Within SCAN+rVV10, WNb2C2Si [P6_3/mmc, hexagonal] is found to have a unit-cell volume of 150.5 Å³, a number of formula units Z of 2 and a volume per atom of 12.54 Å³.
Within PET-MAD-S 1.6 (machine-learned potential), Ga2AlNP2 [Cm] is found to have a unit-cell volume (12 atoms) of 201.8 Å³ and a volume per atom of 16.82 Å³.
Within MS-B86bl, Mg2Pd3Zn [P4/mmm] is found to have a unit-cell volume of 91.31 Å³ and a number of formula units Z of 1.
Within DFT (PBEsol), V3CoIr2 [C2/m] is found to have a unit-cell volume (Z = 2) of 153.3 Å³.
Within r2SCAN meta-GGA, PTeO5 [Pnma, orthorhombic] is found to have a unit-cell volume of 364.3 Å³ and a number of formula units Z of 4.
Within HISS+SOC, MgZrAuAg [F-43m, cubic] is found to have a unit-cell volume (Z = 4) of 299.0 Å³.
Mg4IrCu [I422, tetragonal] was studied in BEEF-vdW, where its unit-cell volume (Z = 2) equals 222.8 Å³.
Lu3GeN3O2 [Fmm2, orthorhombic] was studied in r2SCAN meta-GGA, where its unit-cell volume equals 861.7 Å³, its number of atoms in the cell equals 72 and its volume per atom equals 11.97 Å³.